First-principles data

[DFT-r2SCAN] U3Si2C2 (I4/mmm): unscreened plasma energy of the conduction electrons = 2.37 eV, minimum unscreened plasma energy over polarizations = 1.37 eV, ħω of the lowest plasmon = 16.55 eV, percentage of solar radiation absorbed by an opaque slab = 46 %, luminous transmittance T_lum for a 10 nm thin film = 21 %, spectral width of the indefinite-permittivity range = 0.00 eV
[DFT-r2SCAN] InBi2AsTa4O16 (P1): average high-frequency dielectric constant = 5.271, long-wavelength index of refraction (isotropic average) = 2.296
[r²SCAN with HSE06 band edges] silver metaphosphate (P21/c), Ag self-interstitial, at the chemical potential limit most favorable to the defect (remark: further charges may be stable): defect formation energy at the valence band maximum (q = +1) = -0.64 eV, defect formation energy at the valence band maximum (q = -1) = 5.58 eV
[r²SCAN+rVV10] Rb2Y2TiSe6 (C2/m): splitting of the top two valence bands = 0.00 eV
[DFT-HSE06] Ca5Ga2Sb6 (Pbam), missing Sb atom, 4h site at (0.02, 0.4, 0.5) (remark: further charges may be stable): ε(1+/1-) − Ev = 0.21 eV, Ec − ε(1+/1-) = 0.15 eV
[r²SCAN+rVV10] Pm-3m Sr3BiN (110) deposited on Fm-3m SrF2 (110): separation work = 0.706 J/m2, shortest film–substrate distance = 2.41 Å, interface dipole = 0.663 eV
[DFT-HSE06] ordered BeSiAs0.5P1.5 (C2), Al substituting for Be: ε(1+/0) − Ev = 1.63 eV, Ec − ε(1+/0) = 0.05 eV
[DFT-r2SCAN] Mg2PdIn2 (I41/amd): NN Mg–Pd separation = 2.71 Å, NN Pd–In separation = 2.74 Å
[DFT-r2SCAN] YAu2Ga (P63/mmc): C11 = 161 GPa, C12 = 96.6 GPa, C13 = 74.4 GPa, C33 = 168 GPa, C44 = 40.6 GPa
[DFT-r2SCAN] Na2La2TiV3O12 (R32): maximum on-site magnetic moment = 0.78 μB, saturation magnetization = 0.16 T, ferromagnetic stabilization energy relative to the lowest competing magnetic order = 9 meV per magnetic atom
[DFT-r2SCAN] TbYCu2O4 (P-3m1) (remark: 4f levels left out): calculated band gap = 3.0 eV
[r²SCAN shifted to the HSE06 gap] LiSbO3 (Pnna): long-wavelength index of refraction = 1.84, electronic contribution to the dielectric constant = 3.39, optical constant n at 589 nm = 1.87, optical anisotropy Δn in the long-wavelength limit = 0.078, Δn at 589 nm = 0.081, Vd = 43
[DFT-r2SCAN] LaYPd4Sn2 (P-6m2): wavelength at the reflectance minimum = 540 nm, reflectance at the dip minimum = 28 %
[r²SCAN+U] Cr2O(PO4) (C2/c): bandgap pressure coefficient αP = -8.1 meV/GPa, calculated band-gap deformation potential dE_g/d ln V = 1.28 eV, calculated change in the smallest direct energy gap per unit volumetric strain = 1.12 eV, slope of ln(magnetic moment) vs. ln(volume) = 0.19, bulk modulus = 158 GPa
[r²SCAN+rVV10 with HSE06 band edges] Pn-3m SiC2N4(100) on Fd-3m Ge(100), fit 2: valence-band offset (SiC2N4 minus Ge) = -2.58 eV, conduction-band offset (SiC2N4 minus Ge) = 2.32 eV
[r²SCAN+rVV10] MgSb2 (I4122): bulk modulus = 35 GPa